First-principles data

According to r2SCAN+rVV10, BiSnLi2 (Fm-3m, cubic) has a cell volume (Z = 4) of 346.4 Å³.
According to HSE, Cu3RbS2 (C2/m, monoclinic) has a cell volume of 460.9 Å³ and a number of atoms in the cell of 24.
At the r²SCAN level, TaNbPt2Si2 (Pmn21) shows a cell volume of 181.8 Å³, a number of formula units Z of 2 and a volume per atom of 15.15 Å³.
At the r²SCAN level, AlMnLa3S7 (P63, hexagonal) shows a cell volume (24 atoms) of 553.0 Å³.